Computed values

Formula  Symmetry  System  Theory  Phonon frequency at 50% of cumulative κ_lat (grain size 100 nm) [cm⁻¹]  Phonon frequency at 90% of cumulative κ_lat (grain size 100 nm) [cm⁻¹]
LiSrN  P4_2/mmc, tetragonal  at 300 K  r2SCAN  98  308
inverse spinel nickel(II) aluminate  P4_122, tetragonal  at 300 K  r2SCAN+U  131  316